Calculated properties

Ca2ZnBiN [P4/mmm] | r²SCAN | unscreened plasma energy of free electrons 2.26 eV | least unscreened plasma energy over polarisations 1.64 eV | lowest plasmon 13.87 eV | sunlight absorbed by an opaque piece 62 % | daylight through a 10 nm film 35 % | width of hyperbolic range 0.42 eV
Au1 Fe2 Pd1 [P4/mmm] | r²SCAN | unscreened plasma energy of free electrons 5.96 eV | plasmonic quality −ε1/ε2 at 633 nm 0.63 | sunlight absorbed by an opaque piece 33 % | daylight through a 10 nm film 29 % | width of hyperbolic range 0.00 eV | mean interband ε2 from 800 to 2500 nm 41
Zr3Ru3Ge2B [P-62m] | r²SCAN | unscreened plasma energy of free electrons 3.48 eV | least unscreened plasma energy over polarisations 1.36 eV | lowest plasmon 20.00 eV | sunlight absorbed by an opaque piece 44 % | daylight through a 10 nm film 16 % | width of hyperbolic range 0.35 eV
Ag1 Au4 Si3 Sr2 [P-4m2] | r²SCAN | unscreened plasma energy of free electrons 4.72 eV | least unscreened plasma energy over polarisations 4.12 eV | lowest plasmon 12.73 eV | plasmonic quality −ε1/ε2 at 633 nm 0.22 | sunlight absorbed by an opaque piece 40 % | daylight through a 10 nm film 28 %